First-principles data

SrSnO2 (space group Pmmn); ensemble Monte Carlo (on r2SCAN's valleys corrected by HSE06) (remark: with the atoms held under strain, still rising where the simulation ends); electron peak velocity v_peak 1.38 10⁷ cm/s
chalcopyrite AgGaSe2, bands: hse06, direction: fastest, kelvin: 300, field: 100, length: 50, mass: 0.14, screening: 0.04; ensemble Monte Carlo (on r2SCAN's valleys corrected by HSE06, with an input set by hand) (remark: with an input chosen by hand); electron peak velocity v_peak 1.55 10⁷ cm/s; electric field to reach 90% of the maximum electron drift velocity 22 kV/cm; electric field at peak electron drift velocity 30 kV/cm; drop in electron drift velocity from its peak to its value at twice the peak field 32 %; electron drift velocity v_d at E = 100 kV/cm 0.72 10⁷ cm/s; electron ⟨E⟩ at 100 kV/cm 0.978 eV